intermetallic Ti2TaSn [P42/mmc, no. 131], -2% (001) biaxial strain | SevenNet-l3i5 (machine-learned potential) | volume: 17.9 Å³ per atom
intermetallic La2CoAg [Amm2, no. 38] | DFT-r2SCAN | resistivity times mean free path along worst axis: 42.7 ×10⁻¹⁶ Ω m²
iron boride (FeB) [Cmcm, no. 63], (001) surface plane, half a layer of FeB termination above FeB | DFT-r2SCAN | moment within spheres of topmost atoms (Fe): 2.44 μB
barium ruthenium oxide (Ba3RuO6) [C2/m, no. 12] | DFT-r2SCAN | highest mode slope: 6.9 cm-1/GPa | highest mode Gruneisen parameter: 0.91 | least Gruneisen parameter of modes from 50 cm-1: 0.23 | bulk modulus: 94 GPa
BaTeS2O8 [C2/m] | DFT-r2SCAN | volume: 14.8 Å³ per atom
scandium indium selenide (ScInSe2) [P63/mmc, no. 194], +2% (0001) biaxial strain | GW (G0W0@HSE06) | calculated smallest direct gap: 2.142 eV
intermetallic ZrAu2Al [Fm-3m, no. 225] | DFT-PBEsol | density of states within about 0.4 eV of the Fermi level: 0.359 states/eV per atom
intermetallic BaMg2Sn2 [P4/nmm, no. 129], n-type carriers | r2SCAN+SOC (remark: The undoped crystal's own electrons and holes change the coefficient by 10 μV/K or more up to 10²⁰ per cm³ at 300 K, up to 10²⁰ at 600 K and up to 10²¹ at 900 K, and the second set's often at heavier doping and lower temperature too. Those values, of which some even have their sign reversed, hang on the overlap, and on giving electrons and holes the same relaxation time. r2SCAN can close a real gap. HSE06 gives these bands no gap) | Seebeck coefficient at 600 K (doping 1e+21 per cm³): 0 μV/K